Crystal	Space group	System	Theory	Remark	Result
Y2Ir3AuSi4	No. 115	-	DFT-r2SCAN	-	yttrium 4d occupation number per atom 2.1; occupied Y 4d band centre relative to EF -2.88 eV; iridium 5d occupation number per atom 8.2; occupied Ir 5d band centre relative to EF -3.40 eV; gold 5d occupation number per atom 9.5; occupied Au 5d band centre relative to EF -6.12 eV
K3WF7	Cm	-	r²SCAN+U	-	average volume of potassium atoms by Bader partitioning 19.9 Å^3; average volume of tungsten atoms by Bader partitioning 11.0 Å^3; average volume of fluorine atoms by Bader partitioning 15.8 Å^3
ZrSeS on PdS2	-	-	r²SCAN+rVV10	-	interlayer binding energy 14.6 meV/Å^2; vdW gap width 3.17 Å; interfacial dipole step ΔV 0.126 eV
Y2Ni2Ir2P3	No. 119	-	DFT-r2SCAN	-	interband ε2 at 0.5 eV 31; interband ε2 at 0.75 eV 25; interband ε2 at 1 eV 20; interband ε2 at 1.25 eV 21; interband ε2 at 1.5 eV 17; interband ε2 at 2 eV 18
BiGaSe3	No. 40	-	r²SCAN + SOC	The undoped crystal's own electrons and holes change the coefficient by 10 μV/K or more up to 10¹⁸ per cm³ at 900 K, and the second set's often at heavier doping and lower temperature too. Those values hang on the gap, and on giving electrons and holes the same relaxation time. r2SCAN usually makes a gap too narrow. HSE06 gives these bands a gap of 1.48 eV	ratio of a-axis electrical conductivity to relaxation time at 600 K without doping 5.3e-05 ×10¹⁸ per Ω m s; ratio of a-axis electrical conductivity to relaxation time at 900 K without doping 0.0058 ×10¹⁸ per Ω m s; intrinsic σ/τ along b at 600 K 4.8e-05 ×10¹⁸ per Ω m s; intrinsic σ/τ along b at 900 K 0.0041 ×10¹⁸ per Ω m s; σc/τ (undoped, 600 K) 1.4e-05 ×10¹⁸ per Ω m s; σc/τ (undoped, 900 K) 0.0015 ×10¹⁸ per Ω m s
Sc2FeAuC	No. 123	-	DFT-r2SCAN	-	cell volume per atom 15.6 Å³ per atom
Sb2S3 (antimony trisulfide)	No. 11	-	r²SCAN+D3(BJ)	-	median optical transition energy 3.106 eV
ZnNi9O10	No. 2	-	r²SCAN+U	-	second-order elastic constant C45 2.4 GPa; second-order elastic constant C46 9.3 GPa; second-order elastic constant C56 -4.5 GPa
TlPa2S5	I4/mcm	-	r²SCAN+rVV10	-	magnetisation μ0M 0.061 T
BaCa6Mg6	No. 160	-	DFT-r2SCAN	-	cell volume per atom 33.7 Å³ per atom
Hg4STe3	No. 215	-	SOGGA11-X	-	theoretical direct gap Eg,dir 1.318 eV
FeSb2O6	No. 162	-	DFT-r2SCAN	-	cell volume per atom 11.7 Å³ per atom
Sc2ZrZn9	R-3m	-	DFT-r2SCAN	-	second-order elastic constant C11 162 GPa; second-order elastic constant C12 71.1 GPa; second-order elastic constant C13 64.0 GPa; second-order elastic constant C33 187 GPa; second-order elastic constant C44 64.9 GPa; second-order elastic constant C14 3.0 GPa
MgV4O9	No. 85	-	r²SCAN+U	-	percent change in lattice parameter a per 1% change in volume 0.21; per cent change in c-axis length for a unit-cell volume change of 1 per cent 0.59
rock-salt LaO	Fm-3m	-	DFT-r2SCAN	-	density ρ 7.54 g/cc; energy relative to competing phases 13 meV atom⁻¹; cohesive energy of the solid 6.44 eV per atom; total density of states (TDOS) at EF 0.52 per eV per atom
Ba4In2Te2Se5	P4/mbm	Mg on In's site, in the growth that favours it most	r²SCAN+rVV10 with HSE06 band edges	further charges may be stable	formation energy (charge +1, Fermi level at VBM) 1.12 eV; formation energy (charge 0, Fermi level at VBM) 0.87 eV; formation energy (charge -1, Fermi level at VBM) 1.28 eV
Ru2PtGa3	Cmmm	-	DFT-r2SCAN	-	second-order elastic constant C44 85.7 GPa; second-order elastic constant C55 103 GPa; second-order elastic constant C66 117 GPa
Sr2TaN3	C2/c	N vacancy, site 8f at 0.17 0.34 0.37, in the growth that favours it most	r²SCAN with HSE06 band edges	further charges may be stable	formation energy (charge +3, Fermi level at VBM) -2.42 eV; formation energy (charge +2, Fermi level at VBM) -2.53 eV; formation energy (charge +1, Fermi level at VBM) -1.48 eV; formation energy (charge 0, Fermi level at VBM) 1.12 eV; formation energy (charge -1, Fermi level at VBM) 4.29 eV
Ge7Si25	No. 1	Si vacancy, 1a site at (0.87, 0.88, 0.13)	DD-RSH-CAM	-	charge-state transition level (0/−1) referenced to the VBM 0.61 eV; charge-state transition level (0/−1) under the CBM 0.39 eV; charge-state transition level (−1/−2) referenced to the VBM 0.85 eV; charge-state transition level (−1/−2) under the CBM 0.15 eV
CdCON2H4Cl2	No. 2	-	r²SCAN+rVV10 and r²SCAN	-	wavenumber ν̃ of the most intense IR line 3427 1/cm; infrared intensity IIR of the strongest IR-active phonon 1021 km/mol; IR intensity summed over all modes 5821 km/mol; largest ωLO among the polar modes 3635 1/cm
EuTa2O6	No. 123	-	DFT-r2SCAN	-	europium 5d occupation number per atom 0.8; occupied Eu 5d band centre relative to EF -5.83 eV; europium 4f occupation number per atom 6.7; occupied Eu 4f band centre relative to EF -0.11 eV; tantalum 5d occupation number per atom 2.3; occupied Ta 5d band centre relative to EF -6.95 eV
Cu3WO5	No. 12	-	r²SCAN+U	-	density ρ 6.12 g/cc; energy relative to competing phases 94 meV atom⁻¹
K2SrPbCl6	No. 14	-	r²SCAN+rVV10	-	ΔEf -2.21 eV per atom
HfTaAl6	P4/mmm	-	DFT-r2SCAN	-	bulk modulus B0 128 GPa